Formula & Symmetry & Functional & Result \\
\hline
ordered Mg$_{0.5}$Zn$_{0.5}$S$_{0.25}$Se$_{0.75}$ & R3m & r2SCAN & unit cell volume (hexagonal axes) 564.6 Å³; number of atoms in the cell 24 \\
Y$_{4}$Ni$_{4}$Ga & C2/m & r2SCAN & cell volume V 345.6 Å³; number of atoms in the cell 18; volume per atom 19.20 Å³ \\
HfMoP$_{2}$ & Imm2 & PBE & conventional cell volume (Z = 2) 129.2 Å³ \\
RhPd$_{5}$ & P4/mmm & PBEsol & unit cell volume (Z = 1) 86.27 Å³ \\
Ag$_{2}$CoSn & Fm$\bar{3}$m & r2SCAN & unit-cell volume 271.3 Å³; number of atoms in the cell 16; volume per atom 16.96 Å³ \\
VNbO$_{4}$ & I$\bar{4}$m2 & PBEsol & volume of the unit cell 143.4 Å³; number of formula units Z 2; volume per atom 11.95 Å³ \\
RbBiHf$_{2}$O$_{6}$ & R3 & HSEsol & cell volume (hexagonal axes, 30 atoms) 423.9 Å³ \\
ZrNH & F$\bar{4}$3m & PBEsol & conventional cell volume 123.2 Å³; number of formula units Z 4 \\
GdRuP & P4/nmm & r2SCAN & conventional cell volume (Z = 2) 110.9 Å³ \\
In$_{2}$AlAs$_{3}$ & I$\bar{4}$m2 & rSCAN & unit-cell volume 316.8 Å³; number of atoms in the cell 12 \\
NaCu$_{4}$O$_{5}$ & P$\bar{1}$ & r2SCAN & unit cell volume (Z = 2) 214.4 Å³ \\
gamma-Si$_{3}$N$_{4}$ & Fd$\bar{3}$m & HSE06 & unit cell volume 458.6 Å³; number of formula units Z 8 \\
Hg$_{2}$Zn$_{3}$S$_{5}$ & Imm2 & HSE06 & unit cell volume 443.0 Å³; number of formula units Z 2 \\
MgSnO$_{2}$ & P4mm & rev-vdW-DF2 & unit-cell volume 71.79 Å³; number of formula units Z 1; volume per atom 17.95 Å³ \\
PtGe3S2Se2 & Imm2 & optB88-vdW & conventional cell volume 331.3 Å³; number of formula units Z 2 \\
CSi$_{3}$ & C2/m & PET-MAD-S 1.6 (machine-learned potential) & unit cell volume (Z = 4) 237.8 Å³ \\
Ta2CrFe2Ru & C2/m & PBEsol & cell volume V 160.4 Å³; number of atoms in the cell 12 \\
TaNb$_{2}$Au$_{3}$ & P4/mmm & SG4 & volume of the conventional unit cell 101.5 Å³; number of formula units Z 1; volume per atom 16.92 Å³ \\
Co4Al3Ge & R-3m & r2SCAN & conventional cell volume (hexagonal axes, Z = 3) 275.5 Å³ \\
Pd$_{3}$Au & Cmmm & CHGNet 0.3.0 (machine-learned potential) & volume of the conventional unit cell 128.4 Å³; number of formula units Z 2; volume per atom 16.04 Å³ \\
Hf$_{3}$TaC$_{4}$ & P4/mmm & r2SCAN & cell volume 96.80 Å³; number of atoms in the cell 8 \\
Ba$_{3}$Mg$_{2}$Hf$_{3}$Sb$_{10}$ & Amm2 & PET-OMat-S (machine-learned potential) & unit cell volume (36 atoms) 1014 Å³; volume per atom 28.16 Å³ \\
Re$_{2}$Al & I4/mmm & optB86b-vdW & unit cell volume (Z = 2) 85.74 Å³ \\
Al$_{2}$Si$_{3}$C$_{3}$N$_{2}$ & R3m & r2SCAN & unit cell volume (hexagonal axes, Z = 3) 311.4 Å³ \\
SrLaFeRuO6 & Pc & r2SCAN & unit cell volume (Z = 2) 243.4 Å³ \\
Ga2SeS2 & Cm & r2SCAN & volume of the unit cell (Z = 4) 504.9 Å³; volume per atom 25.25 Å³ \\
HgCd3 & Pm-3m & r2SCAN & unit cell volume 88.04 Å³; number of formula units Z 1 \\
AgCd2GaSe4 & I-42m & r2SCAN+rVV10 & unit cell volume (16 atoms) 422.6 Å³ \\
WCrPd6 & Pmm2 & PET-OMat-S (machine-learned potential) & unit-cell volume (Z = 1) 118.3 Å³ \\
Sr$_{2}$CuGa & R3m & PBEsol & unit cell volume (hexagonal axes, 12 atoms) 386.3 Å³; volume per atom 32.19 Å³ \\
Y$_{12}$O$_{11}$(O$_{2}$)$_{7}$ & P1 & r2SCAN+rVV10 & unit cell volume 471.0 Å³; number of atoms in the cell 37 \\
MgTlO$_{6}$Br & P$\bar{3}$1m & MACE-MPA-0 (machine-learned potential) & conventional cell volume 239.1 Å³; number of atoms in the cell 18; volume per atom 13.28 Å³ \\